Simulation summary

r2SCAN predicts that Ga2Pt4TiMg (Amm2, no. 38) has a density of 13.33 g/cm³, a mean distance to the nearest neighbour of 2.604 Å, a lattice constant a of 7.187 Å, a lattice constant b of 2.925 Å, a lattice constant c of 11.75 Å and a mean distance from the Ti site to its 13 nearest neighbours of 2.845 Å.
r2SCAN predicts that ScBiS3 (P21/m, no. 11) has a density of 4.68 g/cm³, an energy above competing phases of 52 meV/atom and a cohesive energy of 4.28 eV/atom.
r2SCAN+U gives CrFeO3 (R-3, no. 148) a density of 5.21 g/cm³ and an energy above competing phases of 5 meV/atom. Measurements on CrFeO3 (R-3c) find a density of 5 g/cm³.
r2SCAN predicts that Be8Fe4Ti (I4/mmm, no. 139) has a density of 4.60 g/cm³, an energy above competing phases of 80 meV/atom, a cohesive energy of 4.30 eV/atom and a states at Fermi level of 0.34 per eV per atom.
r2SCAN+rVV10 gives RbScBr3 (P63/mmc) a density of 3.98 g/cm³, an energy above competing phases of 9 meV/atom, a cohesive energy of 3.78 eV/atom and a states at Fermi level of 0.13 per eV per atom.
r2SCAN gives VMgN2 (R-3m, no. 166) (ISPIN = 1) a density of 4.71 g/cm³, a cohesive energy of 5.14 eV/atom and a states at Fermi level of 0.644 per eV per atom.
r2SCAN gives BeLuAsTe (P3m1, no. 156) a density of 7.10 g/cm³, an energy above competing phases of 137 meV/atom and a cohesive energy of 4.26 eV/atom.
r2SCAN gives Nb36N37 (P-6m2, no. 187) (ISPIN = 1) a density of 8.09 g/cm³, a cohesive energy of 6.86 eV/atom and a states at Fermi level of 0.112 per eV per atom.
r2SCAN gives ScHf2N (P63/mmc, no. 194) a density of 9.773 g/cm³, a mean distance to the nearest neighbour of 2.502 Å, a lattice constant a of 3.228 Å, a lattice constant c of 15.66 Å and a mean distance from the Sc site to its 12 nearest neighbours of 3.228 Å.
r2SCAN gives ZnBa2Sb2 (Ibam, no. 72) a density of 5.36 g/cm³, an energy above competing phases of -64 meV/atom and a cohesive energy of 3.21 eV/atom.
r2SCAN gives amorphous Fe75B15W10 (remark: a learned potential made the glass) a density of 9.052 g/cm³, a mean coordination of 12.32, a mean bond length of 2.537 Å and a formation energy of 0.126 eV/atom.
r2SCAN+rVV10 predicts that amorphous (ZrO2)0.55(SiO2)0.36(HfO2)0.09 (remark: a learned potential made the glass) has a density of 4.667 g/cm³, a Young's modulus of 101.574 GPa, a mean coordination of the cations of 5.505, a mean bond length of 1.998 Å and a formation energy of -3.368 eV/atom.